Q: What does DFT (r2SCAN) give for K4PdPtS4 (Cm)?
A: The mean distance from Pt to its 4 nearest neighbours is 2.374 Å and the mean distance from Pd to its 4 nearest neighbours is 2.383 Å.